Calculations on Ge5TeSe4 (C2/m) with DFT-r2SCAN yield a C11 of 100 GPa, a C12 of 42.1 GPa, a C13 of 21.1 GPa, a C22 of 118 GPa, a C23 of 12.0 GPa and a C33 of 106 GPa.
With r2SCAN+rVV10 with HSE06 band edges, we obtain for the tetragonal AlInAs2(100) [zincblende (110)]/cubic CuI(110) heterointerface (remark: not checked against measurements) a ΔEv (AlInAs2 relative to CuI) of 0.25 eV and a ΔEc (AlInAs2 relative to CuI) of -0.91 eV.
Calculations on F on O's site next to Li on Ga's site in beta-Ga2O3 (C2/m) with PBE0 yield a (2+/+) thermodynamic transition level above the valence band edge of 0.69 eV, a (+/0) thermodynamic transition level above the valence band edge of 1.44 eV and a (0/-) thermodynamic transition level above the valence band edge of 1.73 eV.
Calculations on TlZn2PuCl8 (#148) with r2SCAN+U yield a μ0M of 0.18 T.
With DFT-r2SCAN, we obtain for In2SiF6 (#12) a total magnetic moment per atom of 0.00 μ_B/atom.
Calculations on Zn8InGa3Mg4 (#2) with DFT-PBEsol yield a mean atomic volume of 17.0 Å3/atom.
With r2SCAN+U, we obtain for Ba4Pu3MoO12 (#2) a per-atom electron population of the occupied Ba(5p) states of 5.9, a DOS-weighted average of E − E_VBM over occupied Ba 5p states of -12.39 eV, a per-atom electron population of the occupied Pu(6d) states of 1.5, a DOS-weighted average of E − E_VBM over occupied Pu 6d states of -3.98 eV, a per-atom electron population of the occupied Pu(5f) states of 4.8 and a DOS-weighted average of E − E_VBM over occupied Pu 5f states of -1.58 eV.
With DFT-r2SCAN, we obtain for Au2SnBi (Pm) a mean atomic volume of 23.4 Å3/atom.